Task: estimate the MS2 result for YRu2Ga3 (P6/mmm).
Answer: volume of the unit cell 100.4 Å³ and number of formula units Z 1

Q: What does DFT-PBEsol give for gallium aluminum nitride (Ga₂AlN₃) (P31m)?
A: The volume of the unit cell (12 atoms) is 132.8 Å³ and the volume per atom is 11.07 Å³.

Q: What does DFT-r2SCAN give for BaCa₂ScO₄F (I4/mcm)?
A: The volume of the unit cell (36 atoms) is 522.8 Å³ and the volume per atom is 14.52 Å³.

Task: estimate the DFT-r2SCAN result for yttrium aluminum nitride (Y₃AlN₂) (P6₃/mmc).
Answer: volume of the unit cell 220.9 Å³ and number of atoms in the cell 12